DFT results

- CaCuScTe2Se (Cmcm): r2SCAN + spin-orbit coupling (remark: The undoped crystal's own electrons and holes change the coefficient by 10 μV/K or more up to 10¹⁸ per cm³ at 600 K and up to 10¹⁹ at 900 K, and the second set's often at heavier doping and lower temperature too. Those values hang on the gap, and on giving electrons and holes the same relaxation time. r2SCAN usually makes a gap too narrow. HSE06 gives these bands a gap of 0.84 eV) intrinsic σ/τ along the a axis at room temperature 0.00050 ×10¹⁸ per Ω m s, intrinsic σ/τ along the a axis at 600 K 0.087 ×10¹⁸ per Ω m s, intrinsic σ/τ along the a axis at 900 K 0.66 ×10¹⁸ per Ω m s, intrinsic b-axis conductivity normalised by the relaxation time τ at room temperature 0.00022 ×10¹⁸ per Ω m s, intrinsic b-axis conductivity normalised by the relaxation time τ at 600 K 0.041 ×10¹⁸ per Ω m s, intrinsic b-axis conductivity normalised by the relaxation time τ at 900 K 0.31 ×10¹⁸ per Ω m s